First-principles data

HSE06, with a core hole and no reference gives GaTiTaO6 [P42nm] an average O 1s core-electron binding energy (CEBE) computed with a core hole in HSE06 of 526.91 eV.